With SevenNet-0 (machine-learned potential), we obtain for Ni2Sn (Fd-3m) a lowest optical phonon at the zone centre (negative if imaginary) of -33.64 cm⁻¹.
With r2SCAN, we obtain for MgAlO(PO4) (P21/c) a strongest Raman line of 1025 cm-1, a strongest Raman line percent of area of 28, a strongest Raman line efficiency of 18 ×10⁻⁹ per cm per sr, a total Raman efficiency of 65 ×10⁻⁹ per cm per sr and a mean electronic permittivity of 2.40.
Calculations on NaAgGeF6 (Pnn2) with HSE06 yield a volume of 16.4 Å³/atom.
With r2SCAN, we obtain for Mg2SnO4 (Pbam) an electrons per atom (filled shells, Sn 5s) of 0.6, a band centre from the valence band top (filled shells, Sn 5s) of -5.98 eV, an electrons per atom (filled shells, Sn 5p) of 0.9, a band centre from the valence band top (filled shells, Sn 5p) of -3.47 eV, an electrons per atom (filled shells, O 2p) of 5.3 and a band centre from the valence band top (filled shells, O 2p) of -1.91 eV.
Calculations on the bixbyite-type Sc2O3 (110)/Mo (110) interface with r2SCAN+rVV10 yield a spacing of 1.78 Å.
With PBEsol, we obtain for ordered Ba0.25Ca0.75Ge2 (R32) (ε_[0001] = -4.5%, uniaxial) an energy relative to the unstrained cell of 13.18 meV/atom and a uniaxial stress, positive in tension of -3.955 GPa.
Calculations on BaNi2(AsO4)2 (R-3) with r2SCAN+U yield a bulk modulus of 70 GPa.
With PET-OMAD-S+D3(BJ) (machine-learned potential), we obtain for Mg2H2O3 (P-3m1) (ε_[11-20] = -1%, uniaxial) a volume of 8.1 Å³/atom.